- Pm-3m HfRu(110) on P63/mmc WSe2(0001): r2SCAN+rVV10 with HSE06 band edges (remark: this method failed a lab check: a barrier's change between two metals on one substrate) φ_Bn 0.553 eV, φ_Bp 0.863 eV
- Ca2AlTaO6 [P2_1/c], (010) facet, terminated by 2 O, with Ca beneath, from the bulk band edges: HSE06 surface ionization potential (IP) 7.92 eV
- PtCoNi [P3m1]: N12 net magnetic moment μ 0.88 μB per atom
- MnV3O8 [C2]: r2SCAN+U ΔE_f -2.27 eV per atom
- Ba3(VO)2(PO4)4 [P-1], interstitial V: HSE06 (remark: further charges may be stable) trap level E_t − E_v (5+/4+) 0.33 eV, trap depth E_c − E_t (5+/4+) 2.88 eV, trap level E_t − E_v (4+/3+) 0.99 eV, trap depth E_c − E_t (4+/3+) 2.23 eV, trap level E_t − E_v (3+/2+) 1.03 eV, trap depth E_c − E_t (3+/2+) 2.19 eV
- Cs2NpPuSe4 [P2/m]: r2SCAN+rVV10 energy above hull (E_hull) 0.0 meV per atom, cohesive energy 4.44 eV per atom, density ρ 6.52 g cm⁻³
- Y-Hf-Ti-O glass (cation ratio Y:Hf:Ti = 54:34:12): r2SCAN+rVV10 (remark: a learned potential made the glass) density ρ 6.53 g cm⁻³
- Cs8OCl3F3 [R-3m]: r2SCAN+rVV10 shifted to the HSE06 gap refractive index at 589 nm (E ⊥ c) 1.68, refractive index along the c axis at 589 nm 1.67